Calculated properties

Sc2Ir5SiB2 in P4/mbm, Mössbauer hyperfine parameters of 193Ir by r²SCAN => mean isomer shift against Ir metal -0.08 mm/s